First-principles data

Crystal & Symmetry & Theory & Result \\
\hline
Na5CuSbAs & R3m & PBEsol & elastic stiffness coefficient c13 7.03 GPa; elastic stiffness coefficient c33 64.52 GPa; elastic stiffness coefficient c44 1.55 GPa; Hill-averaged Poisson ratio 0.373 \\
tetragonal Mg2CdZn2S5 & I-4m2, no. 119 & PBEsol & elastic stiffness coefficient c13 57.17 GPa; elastic stiffness coefficient c33 86.58 GPa; elastic stiffness coefficient c44 28.75 GPa; Hill-averaged Poisson ratio 0.350; longitudinal wave speed c_L in a polycrystal 5.250 km s⁻¹; shear sound speed (polycrystalline) 2.525 km s⁻¹ \\